With PBEsol+SOC, we obtain for FeGaLa<sub>6</sub>O<sub>2</sub> (space group Fm-3m) (remark: not the ground state) a magnetic moment of 0.30 Bohr magnetons per atom.
Calculations on LaSc(BH4)6 (space group Fm-3) with r²SCAN yield a magnetic moment of 0.00 Bohr magnetons per atom.
Calculations on Np<sub>3</sub>LaK<sub>4</sub>Te<sub>8</sub> (space group R-3m) with r2SCAN+rVV10 yield a magnetic moment of 0.75 Bohr magnetons per atom.
With r²SCAN, we obtain for PtSi<sub>2</sub>O<sub>6</sub> (space group I4/mmm) (remark: the magnetic order is undecided) a magnetic moment of 0.00 Bohr magnetons per atom.
With r²SCAN, we obtain for Zn<sub>5</sub>Sr<sub>2</sub>Ge (space group Cmcm) a magnetic moment of 0.05 Bohr magnetons per atom.
Calculations on TaCuS<sub>3</sub> (space group Pnma) with HSE06+D3 yield a magnetic moment of 0.00 Bohr magnetons per atom.
Calculations on CaCu2SnGeTe4 (space group P1) with r2SCAN+rVV10 yield a magnetic moment of 0.00 Bohr magnetons per atom.
Calculations on Ni<sub>4</sub>Pt<sub>3</sub> (space group C2/m) with DFT-LDA yield a magnetic moment of 0.46 Bohr magnetons per atom.
Calculations on LaFeO<sub>4</sub> (space group P-1) with r2SCAN+U yield a magnetic moment of 0.00 Bohr magnetons per atom.
With r2SCAN+rVV10, we obtain for RuY<sub>2</sub>O<sub>5</sub> (space group P2<sub>1</sub>/c) a magnetic moment of 0.00 Bohr magnetons per atom.
With r²SCAN, we obtain for InZr2SiN5 (space group P4/ncc) a magnetic moment of 0.00 Bohr magnetons per atom.
Calculations on Ti8Ta2Rh (space group C2/m) with r²SCAN yield a magnetic moment of 0.00 Bohr magnetons per atom.
With r²SCAN, we obtain for AlCo<sub>4</sub>Y<sub>2</sub>Ge<sub>3</sub> (space group P-4m2) a magnetic moment of 0.00 Bohr magnetons per atom.
With r²SCAN, we obtain for Ag<sub>3</sub>Ti (space group P4/nmm) a magnetic moment of 0.00 Bohr magnetons per atom.
Calculations on PuPb2 (space group I41/amd) with r²SCAN yield a magnetic moment of 0.00 Bohr magnetons per atom.
With r2SCAN+rVV10, we obtain for Np<sub>2</sub>CrCs<sub>2</sub>Se<sub>6</sub> (space group C2/m) a magnetic moment of 0.91 Bohr magnetons per atom.